Simulation summary

Task: estimate the DFT (PBEsol) result for HfZr2TiO8 in I4/mmm.
Answer: formation energy -3.3 eV/atom

Q: What does r2SCAN meta-GGA give for Hf4TaC5 in #166?
A: The formation energy is -1.0 eV/atom.

Q: What does RPA@r2SCAN give for calcium peroxide in #63?
A: The formation energy is -2.1 eV/atom.
In experiments on CaO2 (tetragonal, I4/mmm), the formation enthalpy is -659 kJ/mol, or -2.28 eV/atom.

Task: estimate the r2SCAN meta-GGA result for CaPt6Ga4 in #187.
Answer: formation energy -0.8 eV/atom

Task: estimate the PET-OMat-S (machine-learned potential) result for Hf2ZrTi3Nb3Pd3 in #35.
Answer: formation energy -0.3 eV/atom

Task: estimate the r2SCAN meta-GGA result for Bi3GaO6 in #36.
Answer: formation energy -1.4 eV/atom

Task: estimate the r2SCAN meta-GGA result for Mg2IrZn in #59.
Answer: formation energy -0.3 eV/atom

Q: What does r2SCAN meta-GGA give for La3Ti2N6 in #139?
A: The formation energy is -1.6 eV/atom.